Calculated properties

[DFT-r2SCAN] FeInZrSe3 (space group Cmcm): formation energy = -0.89 eV atom⁻¹